First-principles data

Q: What does r2SCAN meta-GGA give for YPtZn2 in Cmcm, no. 63?
A: The abs. cross section per particle volume (small sphere in water, 400–700 nm) is 21 μm²/μm³ and the abs. cross section per particle volume (small sphere in water, 700–1350 nm) is 4.8 μm²/μm³.

Q: What does r2SCAN meta-GGA give for LiBa3IrO6 in C2/c?
A: The average on-site harmonic force constant for lithium is 30 N/m, the average on-site harmonic force constant for barium is 112 N/m, the average on-site harmonic force constant for iridium is 626 N/m and the average on-site harmonic force constant for oxygen is 148 N/m.